PET-OMat-S (machine-learned potential) run on MgMnCo2 [P4/mmm] finished: volume of the unit cell (4 atoms) = 50.22 Å³
r2SCAN run on MoNiPd [Pmmn] finished: volume of the unit cell = 80.94 Å³, number of formula units Z = 2
r2SCAN+rVV10 run on FeSb2O4 [P42/mbc] finished: volume of the unit cell (Z = 4) = 430.1 Å³, volume per atom = 15.36 Å³
SevenNet-l3i5 (machine-learned potential) run on La3Co [#62] finished: volume of the unit cell = 478.5 Å³, number of atoms in the cell = 16
LDA run on GeSi3 [#156] finished: volume of the unit cell = 80.20 Å³, number of formula units Z = 1
r2SCAN+U run on Li5UO5 [#12] finished: volume of the unit cell (22 atoms) = 246.2 Å³
r2SCAN+D3(BJ) run on NbMoSSe3 [#156] finished: volume of the unit cell (6 atoms) = 123.4 Å³
PBEsol run on L12 MnZn3 (remark: not the ground state) finished: volume of the unit cell = 51.86 Å³, number of atoms in the cell = 4, volume per atom = 12.96 Å³
LDA run on Cd8S3Se5 [#160] finished: volume of the unit cell (hexagonal axes) = 1230 Å³, number of formula units Z = 3, volume per atom = 25.63 Å³
HSE06 run on YSi2 [#191] finished: volume of the unit cell = 57.08 Å³, number of atoms in the cell = 3
PBEsol run on KSi2BO6 [#1] finished: volume of the unit cell = 124.6 Å³, number of formula units Z = 1
r2SCAN run on FeSnAl [#107] finished: volume of the unit cell = 92.63 Å³, number of formula units Z = 2, volume per atom = 15.44 Å³